According to r2SCAN+rVV10, ZrSn2S4Se2 (C2/m) has a conventional cell volume (Z = 2) of 434.9 Å³. At the CAM-B3LYP level, ZnInPSe (R3m) shows a conventional cell volume (hexagonal axes, 12 atoms) of 294.7 Å³.